Simulation summary

We ran r2SCAN meta-GGA on PbCaBa in Pnma, orthorhombic and found that its lattice parameter a is 8.945 Å, its cell length b is 5.362 Å and its lattice constant c is 9.729 Å.
We ran HSE06 hybrid DFT on Sn3As2Te6 in P-3, trigonal and found that its calculated E_gap is 0.0 eV.
We ran GGA-PBEsol on rock-salt YSb in Fm-3m, cubic and found that its bulk modulus B is 66 GPa. Measurements on YSb (Fm-3m) find a bulk modulus of 66 GPa (NaCl type).
When Ti2BN in Cmcm, orthorhombic is calculated with r2SCAN meta-GGA, the second-order elastic constant C11 is 428 GPa, the second-order elastic constant C12 is 164 GPa, the second-order elastic constant C13 is 122 GPa, the second-order elastic constant C22 is 425 GPa, the second-order elastic constant C23 is 120 GPa and the second-order elastic constant C33 is 502 GPa.
We ran r2SCAN+rVV10 on AlMn3As3 in Cm, monoclinic and found that its highest magnetic moment on any atom is 4.10 μB, its magnetization is 0.00 T, its unsigned degree of spin polarisation at E_F is 0.00 % and its energy by which FM order is favored over the best competing order is -106 meV per magnetic atom.
When CdSrS2O8 in P-3m1, trigonal is calculated with HSE06+BSE, the E_b^exc of the direct-exciton ground state is 1.076 eV and the BSE refractive index at 589 nm is 1.688.
When GaYO3 in R-3c, rhombohedral (on the lattice of LaGaO3) is calculated with HISS, the calculated E_g (direct) is 6.330 eV.
When AuTa5 in Cmmm, orthorhombic is calculated with r2SCAN meta-GGA, the Ta-5d N(E_F) per eV per Ta atom is 0.84 and the Au-5d N(E_F) per eV per Au atom is 0.20.
We ran r2SCAN+rVV10 with HSE06 band edges on lanthanum disilicate (001) (P21/c) with a lanthanum oxide (0001) (P-3m1) overlayer and found that its hole barrier from La2O3 into La2Si2O7 is 0.829 eV and its electron barrier from La2Si2O7 into La2O3 is -0.845 eV.
When Cu3K2Se3 in Cmcm, orthorhombic is calculated with r2SCAN+rVV10, the smallest eigenvalue of the plasma frequency tensor is 0.07 eV, the principal plasma energy ratio ħω_p,mid/ħω_p,max is 0.83, the α_sol (flat surface) is 64 %, the luminous transmittance in daylight (10 nm film) is 96 %, the plasmonic figure of merit −ε′/ε″ at 633 nm is 0.00 and the R(633 nm) is 4 %.
We ran r2SCAN meta-GGA on Ni9YLa2 in R-3m, rhombohedral and found that its shear modulus μ is 46.1 GPa, its elastic modulus (E) is 124 GPa, its lateral contraction ratio ν is 0.34, its density is 8.41 g/cc, its bulk modulus −V(∂P/∂V) is 128 GPa and its elastic anisotropy index Aᵁ is 0.16.
We ran HSE06+SOC on AgBaAs in P63/mmc, hexagonal and found that its ratio of a-axis electrical conductivity to relaxation time at room temperature without doping is 3.1e-06 ×10¹⁸ per Ω m s, its ratio of a-axis electrical conductivity to relaxation time at 600 K without doping is 0.0078 ×10¹⁸ per Ω m s, its ratio of a-axis electrical conductivity to relaxation time at 900 K without doping is 0.16 ×10¹⁸ per Ω m s, its intrinsic electrical conductivity in the c direction divided by the relaxation time at room temperature is 5.7e-07 ×10¹⁸ per Ω m s, its intrinsic electrical conductivity in the c direction divided by the relaxation time at 600 K is 0.0016 ×10¹⁸ per Ω m s and its intrinsic electrical conductivity in the c direction divided by the relaxation time at 900 K is 0.031 ×10¹⁸ per Ω m s.
We ran PBEsol+DMFT at 600 K with a fixed double counting on Pd7Se4 in P21212, orthorhombic and found that its magnetic-ion share of the DMFT DOS at the gap edge where that share is smaller (0 if gapless or if a wide band sets the gap) is 0.00 %.
We ran r2SCAN+U on NiCuF4 in Pc, monoclinic and found that its m_e* (DOS) is 16 m_e, its CB effective density of states at room temperature is 1.6e+21 cm⁻³, its spacing of the two lowest conduction bands in the spin channel of the CBM is 2.48 eV, its effective hole mass is 12 m_e, its hole density-of-states effective mass is 14 m_e and its effective density of states for holes at room temperature is 1.3e+21 cm⁻³.
When MnZr3O in Pm-3m, cubic (-3% uniaxial strain along [110]) is calculated with r2SCAN meta-GGA, the volume per atom is 17 Å^3/atom.
We ran r2SCAN meta-GGA on TlAg(BF4)2 in R-3 and found that its NN B–F separation is 1.40 Å, its NN Ag–F separation is 2.49 Å and its NN Tl–F separation is 2.99 Å.
When In7Cu4Co in Cmm2, orthorhombic is calculated with GGA-PBEsol, the formation enthalpy is 0.1 eV atom⁻¹.
When In2MgRbCl5 in Immm, orthorhombic is calculated with r2SCAN+SOC, the magnitude of the valence-band spin splitting is 0.00 meV, the valence-band linear Rashba/Dresselhaus spin-splitting coefficient is 0.00 eV Å, the magnitude of the conduction-band spin splitting is 0.00 meV and the spin-splitting strength α in the conduction band is 0.00 eV Å.
We ran r2SCAN meta-GGA on Ti3Ni2 in Pmmm and found that its density is 6.15 g/cc.
When TaLa2NaS5O in P1, triclinic is calculated with GGA-PBEsol, the formation enthalpy is -1.9 eV atom⁻¹.
When Pd8ScSb2 in Immm, orthorhombic is calculated with r2SCAN meta-GGA, the volume per atom is 17 Å^3/atom.
When the Zn2Au2YMg (11-20) surface in P-3m1, trigonal (4.4 Å film) is calculated with HSEsol, the WF is 4.1 eV.
We ran r2SCAN meta-GGA on the B2 CuPd (110) surface and found that its *H2O adsorption energy ΔE from r2SCAN is -0.38 eV, its *NH3 adsorption energy ΔE from r2SCAN is -0.76 eV and its ΔE_ad(H2O) − ΔE_ad(NH3) from DFT with r²SCAN is 0.387 eV.
When a substitutional Al impurity at the Zr site (Al_Zr) in K2ZrB2O6 in R-3m, rhombohedral is calculated with r2SCAN with HSE06 band edges (remark: further charges may be stable), the E_ZPL (electron capture, initial charge 0) is 3.83 eV, the d_FC (electron capture, initial charge state 0) is 1.27 eV, the mean energy of the phonons coupled to electron capture by a center of charge 0 is 92 meV, the lower-bound Huang-Rhys factor for capture of an electron by the defect with charge 0 is 13.9, the classical barrier for nonradiative electron capture in the 0 charge state is 1.28 eV and the emission maximum assuming radiative electron capture by a center of charge 0 is 2.55 eV.
We ran HSE06 hybrid DFT on N on a lattice site next to B on a lattice site (N_C–B_C) in diamond (C) (remark: shallow levels aren't counted) and found that its max. stable charge state is 0 e and its lowest stable q is -1 e.
When MoTiW2S8 in P3m1, trigonal is calculated with r2SCAN meta-GGA (remark: doubtful: it includes the strain energy of another functional's geometry), the formation enthalpy is -1.0 eV atom⁻¹.
When ordered LiTa0.5Nb2.5O8 in P1, triclinic is calculated with GGA-PBEsol, the mean electronic dielectric constant ε_∞ is 5.652 and the directionally averaged long-wavelength refractive index is 2.377.
We ran r2SCAN meta-GGA on MoNb6Ti in Cmmm, orthorhombic and found that its volume per atom is 18 Å^3/atom.
When Fe vacancy in FeAl3 in P42/mnm is calculated with r2SCAN with HSE06 band edges, the (0/1-) defect level above the top of the valence band is 0.35 eV and the (0/1-) defect level below the bottom of the conduction band is 0.31 eV.
When CdCu2SiS4 in I-42m, tetragonal is calculated with r2SCAN meta-GGA (remark: signs depend on the cell's orientation), the electro-optic coefficient r41 is 1.36 pm/V and the electro-optic coefficient r63 is 0.93 pm/V.
When Al3Ni2CoRu2 in R3m, rhombohedral is calculated with DFT-LDA, the density of states within about 0.2 eV of the Fermi energy is 0.796 states/eV per atom, the near-E_F spin polarization is -39.70 % and the largest atomic spin magnetic moment is 1.488 μB.
We ran the learned potential PET-MAD, at its own relaxed structure and not DFT's on GeWO4 in C2/m, monoclinic and found that its volume V after geometry optimisation with a machine-learned force field is 10.18 Å^3/atom, its E_f (MLIP energies, MLIP-relaxed geometries) is -1.934 eV atom⁻¹ and its ΔE_MLIP vs. competing phases (all phases MLIP-relaxed) is 82 meV/atom.